Simulation summary

* SrFe6Sb (P-1): PET-OMat, harmonic, at constant volume, on a structure that the potential relaxed and DFT didn't harmonic heat capacity at 298 K by a learned potential 185.6 J/(mol K)
* Ba<sub>2</sub>Ti<sub>2</sub>O<sub>5</sub> (Pmmm, orthorhombic): r2SCAN+U energy above hull (E<sub>hull</sub>) 34 meV atom⁻¹, DOS at the Fermi level 0.14 per eV per atom, band-structure Sommerfeld coefficient γ<sub>band</sub> 2.88 mJ/(mol K²), calculated density 5.77 g/cc
* Ca3RhZn3 (C2/m): r2SCAN energy above hull (E<sub>hull</sub>) 27 meV atom⁻¹, E<sub>coh</sub> per atom 2.66 eV atom⁻¹, DOS at the Fermi level 0.64 per eV per atom, band-structure Sommerfeld coefficient γ<sub>band</sub> 10.57 mJ/(mol K²), calculated density 4.25 g/cc
* Pt<sub>4</sub>CoRuCu<sub>8</sub> (P2/m, monoclinic): PBEsol+DMFT Sommerfeld constant 54.53 mJ/(mol K²)
* VNi<sub>4</sub>Ir (Cmcm, orthorhombic): r2SCAN energy above hull (E<sub>hull</sub>) 73 meV atom⁻¹, E<sub>coh</sub> per atom 5.22 eV atom⁻¹, DOS at the Fermi level 0.72 per eV per atom, band-structure Sommerfeld coefficient γ<sub>band</sub> 10.20 mJ/(mol K²), calculated density 11.55 g/cc, DFT+SOC formation energy -0.153 eV atom⁻¹
* Ca<sub>2</sub>Ni<sub>3</sub>PtP<sub>4</sub> (P-4m2, tetragonal): r2SCAN energy above hull (E<sub>hull</sub>) 90 meV atom⁻¹, E<sub>coh</sub> per atom 4.62 eV atom⁻¹, DOS at the Fermi level 0.49 per eV per atom, band-structure Sommerfeld coefficient γ<sub>band</sub> 11.5 mJ/(mol K²), calculated density 6.39 g/cc, DFT+SOC formation energy -0.881 eV atom⁻¹
* Mn<sub>3</sub>ReO<sub>6</sub> (P1, triclinic): r2SCAN+U energy above hull (E<sub>hull</sub>) 31 meV atom⁻¹, DOS at the Fermi level 0.06 per eV per atom, band-structure Sommerfeld coefficient γ<sub>band</sub> 1.3 mJ/(mol K²), calculated density 6.75 g/cc, DFT+SOC formation energy -1.930 eV atom⁻¹
* CaLa<sub>2</sub>Zn<sub>2</sub> (Cmcm, orthorhombic): r2SCAN energy above hull (E<sub>hull</sub>) 50 meV atom⁻¹, E<sub>coh</sub> per atom 2.80 eV atom⁻¹, DOS at the Fermi level 1.05 per eV per atom, band-structure Sommerfeld coefficient γ<sub>band</sub> 12.35 mJ/(mol K²), calculated density 5.30 g/cc
* NiAsSe (Pmn21): PBEsol+DMFT Sommerfeld constant 5.661 mJ/(mol K²)
* Co7Ni5 (Pmm2): r2SCAN energy above hull (E<sub>hull</sub>) 36 meV atom⁻¹, E<sub>coh</sub> per atom 4.68 eV atom⁻¹, DOS at the Fermi level 0.97 per eV per atom, band-structure Sommerfeld coefficient γ<sub>band</sub> 27.5 mJ/(mol K²), calculated density 9.19 g/cc
* DyPt2In (P63/mmc, hexagonal): r2SCAN (remark: 4f levels left out) energy above hull (E<sub>hull</sub>) 0.0 meV atom⁻¹, DOS at the Fermi level 0.53 per eV per atom, band-structure Sommerfeld coefficient γ<sub>band</sub> 4.96 mJ/(mol K²), calculated density 13.81 g/cc, DFT+SOC formation energy -1.071 eV atom⁻¹
* Y<sub>11</sub>Pt<sub>4</sub>Zn<sub>9</sub> (Cmmm, orthorhombic): r2SCAN energy above hull (E<sub>hull</sub>) 48 meV atom⁻¹, E<sub>coh</sub> per atom 4.08 eV atom⁻¹, DOS at the Fermi level 0.67 per eV per atom, band-structure Sommerfeld coefficient γ<sub>band</sub> 37.9 mJ/(mol K²), calculated density 7.38 g/cc, DFT+SOC formation energy -0.679 eV atom⁻¹
* ScFeNiAl (F-43m, cubic): r2SCAN energy above hull (E<sub>hull</sub>) 148 meV atom⁻¹, E<sub>coh</sub> per atom 4.57 eV atom⁻¹, DOS at the Fermi level 0.54 per eV per atom, band-structure Sommerfeld coefficient γ<sub>band</sub> 5.08 mJ/(mol K²), calculated density 5.52 g/cc
* LaRhS3 (Pnma), element: Rh: r2SCAN+rVV10, harmonic, at constant volume C<sub>v</sub> (r2SCAN, harmonic, T = 298 K) 112.5 J/(mol K)
* AgZn with Bi on 1 of 10 Zn sites: r2SCAN (remark: it fails the test of stability) relative formation volume -2.31 %, heat of formation 0.0276 eV/atom, formation energy relative to competing phases 0.055 eV/atom
* Fe<sub>3</sub>Rh<sub>4</sub>Si (I4/mmm, tetragonal): r2SCAN energy above hull (E<sub>hull</sub>) 19 meV atom⁻¹, E<sub>coh</sub> per atom 5.46 eV atom⁻¹, DOS at the Fermi level 0.48 per eV per atom, band-structure Sommerfeld coefficient γ<sub>band</sub> 9.04 mJ/(mol K²), calculated density 9.58 g/cc
* ScNiO<sub>3</sub> (R-3c, rhombohedral): PBEsol+DMFT Sommerfeld constant 14.145 mJ/(mol K²)
* Fe<sub>4</sub>Al<sub>13</sub> (C2/m, monoclinic): r2SCAN energy above hull (E<sub>hull</sub>) 27 meV atom⁻¹, E<sub>coh</sub> per atom 4.04 eV atom⁻¹, DOS at the Fermi level 0.27 per eV per atom, band-structure Sommerfeld coefficient γ<sub>band</sub> 11.1 mJ/(mol K²), calculated density 3.99 g/cc; vs experiment: Fe4Al13 (monoclinic, C2/m): density = 3.847 g/cm³ (single crystal)
* Sc<sub>3</sub>RuAg<sub>2</sub> (P4/mmm, tetragonal): PBEsol+DMFT Sommerfeld constant 8.910 mJ/(mol K²)
* NbRuGa (P63/mmc): r2SCAN energy above hull (E<sub>hull</sub>) 128 meV atom⁻¹, E<sub>coh</sub> per atom 5.59 eV atom⁻¹, DOS at the Fermi level 0.52 per eV per atom, band-structure Sommerfeld coefficient γ<sub>band</sub> 3.69 mJ/(mol K²), calculated density 9.66 g/cc
* TaVN<sub>2</sub> (Pmma, orthorhombic): PBEsol+DMFT Sommerfeld constant 3.960 mJ/(mol K²)
* ZrMn<sub>2</sub>Ge<sub>2</sub> (I4/mmm, tetragonal): r2SCAN energy above hull (E<sub>hull</sub>) 69 meV atom⁻¹, E<sub>coh</sub> per atom 4.40 eV atom⁻¹, DOS at the Fermi level 0.47 per eV per atom, band-structure Sommerfeld coefficient γ<sub>band</sub> 5.60 mJ/(mol K²), calculated density 7.35 g/cc
* YZr<sub>2</sub>N<sub>3</sub> (P-3m1, trigonal), temperature: 300: self-consistent phonons (a learned potential corrected by r2SCAN, on DFT's structure as the potential relaxed it when warm) SCPH vibrational entropy S<sub>vib</sub> at room temperature (r2SCAN-corrected potential) 115.2 J/(mol K), temperature above which the structure is dynamically stable by SCPH with a machine-learning potential corrected to r2SCAN 0.0 K, lattice anharmonicity σ at room temperature (SCPH with an r²SCAN-corrected force field, zero-point effects omitted) 0.14
* BaPd<sub>5</sub>As<sub>2</sub> (Immm, orthorhombic): r2SCAN energy above hull (E<sub>hull</sub>) 27 meV atom⁻¹, E<sub>coh</sub> per atom 4.15 eV atom⁻¹, DOS at the Fermi level 0.66 per eV per atom, band-structure Sommerfeld coefficient γ<sub>band</sub> 12.56 mJ/(mol K²), calculated density 8.98 g/cc